DFT results

We ran r2SCAN on Ni₅AlP₂ [Immm] and found that its mean Bader basin volume (Ni) is 11.9 Å³, its mean Bader basin volume (Al) is 7.3 Å³ and its mean Bader basin volume (P) is 13.6 Å³.